Calculated properties

Task: estimate the r²SCAN result for Np(BH4)3 [Fm-3c].
Answer: number of 1s electrons per hydrogen atom in filled states 0.9 and mean energy of the filled hydrogen 1s states measured from the valence band edge -5.13 eV

Q: What does r²SCAN give for YNiZnGa2 [I-4m2]?
A: The V/N is 17 Å³/atom.

Task: estimate the r²SCAN result for a random alloy of La1.5Y0.5BiO2 [I4/mmm].
Answer: E_form -2.9 eV per atom

Task: estimate the PBEsol result for lead bismuth oxybromide [I4mm] (remark: without LO-TO splitting).
Answer: highest Γ-point phonon frequency 416 cm-1

Q: What does r²SCAN give for recoil-free γ-ray resonance absorption by gadolinium-155 in GdAg2 [I4/mmm]?
A: The Gd Mössbauer isomer shift with respect to a source in SmPd3 is 0.25 mm/s, the electric quadrupole interaction parameter eQV_zz for gadolinium is 0.10 mm/s, the gadolinium electric field gradient (V_zz) is 0.22 ×10²¹ V/m² and the asymmetry parameter of the electric field gradient at Gd is 0.30.

Q: What does r²SCAN give for PdAuZn6 [P4/mmm]?
A: The optical reflectivity R at 450 nm is 69 %, the optical reflectivity R at 550 nm is 71 %, the optical reflectivity R at 633 nm is 77 % and the optical reflectivity R at 650 nm is 77 %.

Q: What does r2SCAN+U give for Ac2MnSnO6 [C2/m]?
A: The E_form is -2.9 eV per atom.

Q: What does r²SCAN give for Sm-type yttrium?
A: The optical reflectivity R at 450 nm is 54 %, the optical reflectivity R at 550 nm is 55 %, the optical reflectivity R at 633 nm is 54 % and the optical reflectivity R at 650 nm is 55 %.

Q: What does PBEsol give for a slab model of the (101) surface of BaCo2N2 (thickness t ≈ 8 Å (ordered-cell indices))?
A: The workfunction is 3.5 eV.

Task: estimate the r²SCAN result for La4CoNi [P21/m].
Answer: proportion of the positive part of the thermal expansion coefficient α at 300 K cancelled by phonons with Grüneisen parameter γ < 0, from the r2SCAN functional 12 %, mean linear thermal expansion coefficient at 300 K within the full quasi-harmonic approximation (r2SCAN) 7.4 ×10⁻⁶ K⁻¹ and per-kelvin thermal expansion mismatch stress on a silicon wafer (using the r2SCAN expansivity) 0.24 MPa/K

Task: estimate the HSE06 result for Y4PdO7 [P-1].
Answer: computed E_g^dir 3.02 eV and computed energy gap including spin-orbit interaction 2.95 eV

Q: What does r2SCAN with HSE06 band edges give for a film of crystalline Al3Tc on a-Al2O3 (remark: a learned potential made the glass; doubtful)?
A: The p-SBH is 4.53 eV.